We ran r2SCAN on rhombohedral Bi<sub>7</sub>LaO<sub>24</sub>SbSc<sub>7</sub> (R3, #146) and found that its unit cell volume (hexagonal axes, Z = 3) is 1668 Å³.
We ran r2SCAN on spinel CdCr<sub>2</sub>S<sub>4</sub> and found that its unit cell volume (56 atoms) is 1088 Å³ and its volume per atom is 19.42 Å³.
We ran r2SCAN on MnFe5Ge3 (P-31m) and found that its unit cell volume is 226.3 Å³, its number of formula units Z is 2 and its volume per atom is 12.57 Å³.
We ran PBE+U on CuMnSbO4 (Pnma) and found that its unit cell volume is 385.8 Å³ and its number of atoms in the cell is 28.
We ran r2SCAN on trigonal Au<sub>5</sub>BiSn<sub>4</sub> (P3m1, #156) and found that its unit cell volume is 245.4 Å³ and its number of atoms in the cell is 10.
When CdCl2-type I<sub>2</sub>Ni is calculated with vdW-DF2, the unit cell volume (hexagonal axes, Z = 3) is 299.2 Å³.
When hexagonal Bi<sub>2</sub>Nb<sub>3</sub>O<sub>6</sub> (P-62m, #189) is calculated with r2SCAN, the unit cell volume is 160.1 Å³, the number of atoms in the cell is 11 and the volume per atom is 14.55 Å³.
We ran LDA on InAl3GaSb5 (Pm) and found that its unit cell volume is 585.6 Å³, its number of formula units Z is 2 and its volume per atom is 29.28 Å³.
When cubic CrRu<sub>3</sub> (Pm-3m, #221) is calculated with PBEsol, the unit cell volume (Z = 1) is 51.71 Å³.
We ran r2SCAN on monoclinic C<sub>5</sub>GeSi<sub>4</sub>Sn<sub>2</sub> (Cm, #8) and found that its unit cell volume is 327.6 Å³ and its number of formula units Z is 2.
When tetragonal CaNRh (P4/mmm, #123) is calculated with PET-MAD-S 1.6 (machine-learned potential), the unit cell volume (3 atoms) is 48.15 Å³.
When AlB2 (P6/mmm) is calculated with SevenNet-0 (machine-learned potential), the unit cell volume (Z = 1) is 25.65 Å³.
We ran HSE06 on orthorhombic Nd<sub>2</sub>PSi (Cmcm, #63) and found that its unit cell volume (Z = 4) is 401.0 Å³ and its volume per atom is 25.06 Å³.
When cubic AlOsRuZr (F-43m, #216) is calculated with r2SCAN, the unit cell volume is 247.5 Å³ and the number of formula units Z is 4.
When rhombohedral NTh<sub>2</sub> (R-3m, #166) is calculated with PBEsol, the unit cell volume (hexagonal axes, 9 atoms) is 200.5 Å³ and the volume per atom is 22.28 Å³.
When BaNiSn2 (R-3m) is calculated with r2SCAN+SOC, the unit cell volume (hexagonal axes) is 325.4 Å³ and the number of formula units Z is 3.
We ran r2SCAN on orthorhombic OsTi<sub>5</sub> (Cmmm, #65) and found that its unit cell volume (12 atoms) is 196.0 Å³.
We ran PET-MAD-S 1.6 (machine-learned potential) on hexagonal Se<sub>3</sub>W (P6/mmm, #191) and found that its unit cell volume (12 atoms) is 374.3 Å³.
We ran r2SCAN on orthorhombic O<sub>5</sub>RbSr<sub>2</sub>Ta (Immm, #71) and found that its unit cell volume (18 atoms) is 289.4 Å³ and its volume per atom is 16.08 Å³.
When rhombohedral Ag<sub>3</sub>CdCl<sub>8</sub>Na<sub>3</sub> (R-3m, #166) is calculated with r2SCAN, the unit cell volume (hexagonal axes, 45 atoms) is 1042 Å³.
When tetragonal Br<sub>2</sub>Fe<sub>2</sub>O<sub>5</sub>Sr<sub>3</sub> (I4/mmm, #139) is calculated with r2SCAN+rVV10, the unit cell volume is 395.3 Å³, the number of formula units Z is 2 and the volume per atom is 16.47 Å³.
When tetragonal CuZn<sub>4</sub> (I4/mmm, #139) is calculated with BEEF-vdW, the unit cell volume is 147.0 Å³, the number of formula units Z is 2 and the volume per atom is 14.70 Å³.
We ran r2SCAN+U on rhombohedral Ni<sub>3</sub>O<sub>14</sub>Y<sub>4</sub>Zr (R-3m, #166) and found that its unit cell volume (hexagonal axes) is 746.5 Å³ and its number of formula units Z is 3.
We ran BLYP on Ba(IO3)2·H2O (C2/c) and found that its unit cell volume is 815.0 Å³ and its number of atoms in the cell is 48.
When LaScO3 (P3m1) is calculated with PBE, the unit cell volume (5 atoms) is 70.89 Å³ and the volume per atom is 14.18 Å³.
We ran PBE+U on tetragonal NaNbNiO<sub>4</sub> (P4<sub>3</sub>22, #95) and found that its unit cell volume is 351.4 Å³ and its number of atoms in the cell is 28.
We ran PBEsol on rhombohedral BiLa<sub>3</sub>Ru (R3m, #160) and found that its unit cell volume (hexagonal axes, Z = 3) is 468.7 Å³.
We ran LAK on orthorhombic GeIr (Pnma, #62) and found that its unit cell volume is 129.1 Å³ and its number of formula units Z is 4.
When tetragonal AlLa<sub>2</sub>O<sub>6</sub>Sc (P4/mmm, #123) is calculated with LAK, the unit cell volume is 124.3 Å³ and the number of formula units Z is 1.
We ran r2SCAN on monoclinic Al<sub>2</sub>Ti<sub>5</sub> (C2/m, #12) and found that its unit cell volume (14 atoms) is 233.9 Å³.
When rhombohedral In<sub>2</sub>Mg (R32, #155) is calculated with PET-OMAD-S (machine-learned potential), the unit cell volume (hexagonal axes, 18 atoms) is 428.3 Å³.
When trigonal C<sub>2</sub>MoTi (P-3m1, #164) is calculated with r2SCAN, the unit cell volume is 42.67 Å³ and the number of formula units Z is 1.